Compound  Symmetry  System  Functional  Result
GaNiS7Sm3  P63  at T = 600 K  DFT (r2SCAN)  lattice heat conductivity 0.94 W/(m·K); phonon thermal conductivity of the isotopically pure crystal 0.96 W/(m·K); κph with boundary scattering for 100 nm grains 0.80 W/(m·K); lattice contribution to the thermal diffusivity 0.49 mm²/s; CV/V 1.91 MJ/(m³ K); heat-capacity-weighted relative anharmonic linewidth (% of phonon frequency) 4.6
BaGa2As2O7  R32  -  DFT (r2SCAN)  stiffness matrix element C11 124 GPa; stiffness matrix element C12 64.2 GPa; stiffness matrix element C13 39.2 GPa; stiffness matrix element C33 83.9 GPa; stiffness matrix element C44 11.6 GPa; stiffness matrix element C14 5.6 GPa